Computed values

monoclinic Sn<sub>4</sub>O(PO<sub>4</sub>)<sub>2</sub> (space group P2<sub>1</sub>/c, monoclinic) | r2SCAN meta-GGA | strongest IR peak position: 943 cm^-1 | intensity of the strongest IR band: 1262 km/mol | total infrared intensity: 13780 km/mol | maximum polar-mode LO frequency ω<sub>LO</sub>: 1132 cm^-1
tetragonal Na<sub>5</sub>CoO<sub>2</sub>S (space group P4/mmm, tetragonal) | r²SCAN and HSE06 | strongest IR peak position: 757 cm^-1 | intensity of the strongest IR band: 875 km/mol | total infrared intensity: 2226 km/mol | maximum polar-mode LO frequency ω<sub>LO</sub>: 816 cm^-1
monoclinic Ag<sub>2</sub>In<sub>2</sub>GeS<sub>6</sub> (space group Cc, monoclinic) | r2SCAN meta-GGA | strongest IR peak position: 400 cm^-1 | intensity of the strongest IR band: 268 km/mol | total infrared intensity: 2796 km/mol | maximum polar-mode LO frequency ω<sub>LO</sub>: 429 cm^-1
thortveitite-type indium germanate (space group C2/m, monoclinic) | r2SCAN meta-GGA | strongest IR peak position: 720 cm^-1 | intensity of the strongest IR band: 1633 km/mol | total infrared intensity: 7440 km/mol | maximum polar-mode LO frequency ω<sub>LO</sub>: 1062 cm^-1
La3Ga5HfO14 (space group P321) | r2SCAN meta-GGA | strongest IR peak position: 500 cm^-1 | intensity of the strongest IR band: 2293 km/mol | total infrared intensity: 16960 km/mol | maximum polar-mode LO frequency ω<sub>LO</sub>: 747 cm^-1
V3WSe8 (space group Cm) | r²SCAN+U+rVV10 and PBEsol+U | strongest IR peak position: 277 cm^-1 | intensity of the strongest IR band: 17.4 km/mol | total infrared intensity: 69.9 km/mol | maximum polar-mode LO frequency ω<sub>LO</sub>: 352 cm^-1
X1-lanthanum oxyorthosilicate | r2SCAN meta-GGA | strongest IR peak position: 842 cm^-1 | intensity of the strongest IR band: 811 km/mol | total infrared intensity: 6648 km/mol | maximum polar-mode LO frequency ω<sub>LO</sub>: 1024 cm^-1
tetragonal Ta<sub>2</sub>FePtSn<sub>2</sub> (space group I-42d, tetragonal) | r2SCAN meta-GGA | strongest IR peak position: 280 cm^-1 | intensity of the strongest IR band: 1364 km/mol | total infrared intensity: 3848 km/mol | maximum polar-mode LO frequency ω<sub>LO</sub>: 318 cm^-1
cubic Na3Sb (space group Fm-3m) | r²SCAN+rVV10 and r²SCAN | strongest IR peak position: 89 cm^-1 | intensity of the strongest IR band: 574 km/mol | total infrared intensity: 648 km/mol | maximum polar-mode LO frequency ω<sub>LO</sub>: 180 cm^-1
FeCrTeO6 (space group P42nm) | r²SCAN+U and HSE06 | strongest IR peak position: 478 cm^-1 | intensity of the strongest IR band: 2505 km/mol | total infrared intensity: 8139 km/mol | maximum polar-mode LO frequency ω<sub>LO</sub>: 792 cm^-1
monoclinic Sr<sub>2</sub>Ag(PO<sub>4</sub>)<sub>2</sub> (space group C2/m, monoclinic) | r²SCAN and HSE06 | strongest IR peak position: 920 cm^-1 | intensity of the strongest IR band: 2889 km/mol | total infrared intensity: 8090 km/mol | maximum polar-mode LO frequency ω<sub>LO</sub>: 1141 cm^-1
monoclinic TlSbP<sub>2</sub>S<sub>6</sub> (space group P2<sub>1</sub>, monoclinic) | r²SCAN+rVV10 and r²SCAN | strongest IR peak position: 593 cm^-1 | intensity of the strongest IR band: 506 km/mol | total infrared intensity: 3728 km/mol | maximum polar-mode LO frequency ω<sub>LO</sub>: 667 cm^-1
hexagonal LuInO<sub>3</sub> (space group P6<sub>3</sub>cm, hexagonal) | r2SCAN meta-GGA | strongest IR peak position: 263 cm^-1 | intensity of the strongest IR band: 1448 km/mol | total infrared intensity: 3315 km/mol | maximum polar-mode LO frequency ω<sub>LO</sub>: 645 cm^-1
quartz-type boron arsenate | r2SCAN meta-GGA | strongest IR peak position: 895 cm^-1 | intensity of the strongest IR band: 2448 km/mol | total infrared intensity: 5620 km/mol | maximum polar-mode LO frequency ω<sub>LO</sub>: 1130 cm^-1
orthorhombic perovskite sodium zinc fluoride | r2SCAN meta-GGA | strongest IR peak position: 235 cm^-1 | intensity of the strongest IR band: 163 km/mol | total infrared intensity: 993 km/mol | maximum polar-mode LO frequency ω<sub>LO</sub>: 503 cm^-1
tetragonal PrTeCl (space group P4/nmm, tetragonal) | r²SCAN+rVV10 and r²SCAN | strongest IR peak position: 150 cm^-1 | intensity of the strongest IR band: 306 km/mol | total infrared intensity: 744 km/mol | maximum polar-mode LO frequency ω<sub>LO</sub>: 249 cm^-1